Simulation summary

Within r2SCAN+rVV10, the MoP(10-10) (P-6m2)/HfO2(11-1) (P2_1/c) interface (remark: this method failed a lab check: work of separation) is found to have a work of interfacial separation of 1.21 J/m2.

the Cr3C2(100) (Pnma)/MoSe2(0001) (P6_3/mmc) interface was studied in r2SCAN+rVV10 (remark: this method failed a lab check: work of separation), where its work of interfacial separation equals 1.43 J/m2.